Calculated properties

Mg₂Ag₈In [Imm2] by r²SCAN => number of 4d electrons per silver atom in filled states 9.9, silver 4d band centre (filled states only, Fermi level at zero) -5.03 eV, number of 5s electrons per indium atom in filled states 1.5, indium 5s band centre (filled states only, Fermi level at zero) -5.68 eV, number of 5p electrons per indium atom in filled states 2.7, indium 5p band centre (filled states only, Fermi level at zero) -2.86 eV